Computed values

Formula  Symmetry  Functional  Theoretical least direct gap [eV]
palladium arsenide (PdAs2)  #15  HSE06 hybrid DFT  0.92